DFT results

## barium antimonate [#123]
r²SCAN results
volume of the conventional unit cell (9 atoms): 125.8 Å³

## CrNiB [#12]
r²SCAN results
cell volume V (Z = 4): 111.8 Å³

## TlTaS3 [Pnma]
rev-vdW-DF2 results
volume of the conventional unit cell (20 atoms): 462.2 Å³
volume per atom: 23.11 Å³

## Y2NO [#12]
BEEF-vdW results
conventional cell volume (Z = 2): 115.6 Å³